{"formula": "Hf2TiSe4Te2", "sg": "No. 156", "xc": "rev-vdW-DF2", "volume of the conventional unit cell [Å³]": 235.3, "number of formula units Z": 1}
{"formula": "SbGaCl6", "sg": "No. 5", "xc": "HSE06+D3", "volume of the conventional unit cell [Å³]": 439.8, "number of formula units Z": 2}
{"formula": "Sr2Cu3Ge", "sg": "R-3m", "xc": "hybrid DFT (HSE06)", "volume of the conventional unit cell (hexagonal axes) [Å³]": 371.4, "number of formula units Z": 3}
{"formula": "GeGa", "sg": "No. 119", "xc": "PET-OMAD-S (machine-learned potential)", "volume of the conventional unit cell (4 atoms) [Å³]": 72.48, "volume per atom [Å³]": 18.12}
{"formula": "Ho3InN (holmium indium nitride)", "sg": "No. 221", "xc": "DFT (r2SCAN)", "volume of the conventional unit cell (Z = 1) [Å³]": 107.8}
{"formula": "Dy3YN4 (dysprosium yttrium nitride)", "sg": "No. 194", "xc": "DFT (r2SCAN)", "volume of the conventional unit cell (Z = 2) [Å³]": 273.3}
{"formula": "La-Ru-Cu compound La4RuCu3", "sg": "No. 25", "xc": "SG4", "volume of the conventional unit cell [Å³]": 187.7, "number of formula units Z": 1}
{"formula": "TiS2 (titanium sulfide)", "sg": "No. 12", "xc": "optB88-vdW", "volume of the conventional unit cell [Å³]": 344.7, "number of formula units Z": 6, "volume per atom [Å³]": 19.15}
{"formula": "Sr-Pd-Pt-In compound SrPdPtIn2", "sg": "No. 129", "xc": "DFT (r2SCAN)", "volume of the conventional unit cell [Å³]": 234.2, "number of formula units Z": 2, "volume per atom [Å³]": 23.42}
{"formula": "HgSiO2", "sg": "No. 191", "xc": "DFT (r2SCAN)", "volume of the conventional unit cell [Å³]": 306.9, "number of formula units Z": 4}
{"formula": "Sb2Se2S", "sg": "No. 166", "xc": "rev-vdW-DF2", "volume of the conventional unit cell (hexagonal axes, 15 atoms) [Å³]": 391.9}
{"formula": "Be5CdTe6 (beryllium cadmium telluride)", "sg": "No. 157", "xc": "PET-OMAD-S (machine-learned potential)", "volume of the conventional unit cell [Å³]": 285.8, "number of atoms in the cell": 12}